{"formula": "Sc(TeO3)F", "sg": "Pnna, orthorhombic", "case": "oxygen antisite on the fluorine site (OF)", "xc": "r²SCAN with HSE06 band edges", "remark": "further charges may be stable", "acceptor ionization energy (0/-) [eV]": 1.14, "acceptor level (0/-) below Ec [eV]": 3.46}
{"formula": "Bi6SeO12", "sg": "R-3, rhombohedral", "case": "interstitial bismuth (Bi_{i})", "xc": "HSE06 hybrid DFT", "remark": "further charges may be stable", "transition level (5+/3+) above Ev [eV]": 0.64, "transition level (5+/3+) below Ec [eV]": 2.39, "transition level (3+/+) above Ev [eV]": 1.04, "transition level (3+/+) below Ec [eV]": 1.98}